Calculated properties

| formula | symmetry | case | theory | remark | total magnetic moment per atom [Bohr magnetons per atom] | experiment |
|---|---|---|---|---|---|---|
| Ti2MnAu2CoAl2 | P-4m2 | - | DFT-LDA | - | 0.00 | - |
| K2CaMnBr6 | R-3 | - | r2SCAN+U+rVV10 | - | 0.00 | - |
| MnCoNi$_{2}$ | P4/mmm | - | BLYP | - | 1.14 | - |
| Ca3Cr3N5 | P-1 | - | r2SCAN meta-GGA | - | 0.00 | - |
| Y3Sc2Ge3 | P63/mcm | - | revTPSS | - | 0.00 | - |
| Ti$_{3}$SnO$_{8}$ | P2/m | - | HSE06 hybrid DFT | - | 0.00 | - |
| ScRuNOF$_{6}$ | Cm | - | optB86b-vdW | - | 0.00 | - |
| Na2AgMnCl6 | P1 | - | r2SCAN+U | - | 0.40 | - |
| ZnO | P42/mnm | - | r2SCAN meta-GGA | - | 0.00 | ZnO (P63mc): saturation moment per atom 0.0045 μB (298 K, defect-induced magnetism, 480 nm thick film, maximum versus thickness; bulk is diamagnetic, SQUID magnetometry) |
| Zr2GeAs3 | P-4m2 | - | r2SCAN meta-GGA | - | 0.00 | - |
| NaLiBeF$_{4}$ | Cmcm | - | r2SCAN meta-GGA | - | 0.00 | - |
| CrRhNi$_{2}$ | F222 | - | r2SCAN meta-GGA | doubtful | 0.00 | - |
| Nb$_{2}$Co$_{7}$ | C2/m | at 15 GPa | DFT (PBEsol) | doubtful | 0.42 | - |
| ordered Ba$_{0.8}$Sr$_{0.2}$In | P4/mmm | - | r2SCAN meta-GGA | - | 0.00 | - |
| LaCo$_{2}$SiC | Cmcm | - | r2SCAN meta-GGA | - | 0.00 | - |
| Tl3Sr2UTe6 | C2/m | - | r2SCAN+rVV10 | - | 0.00 | - |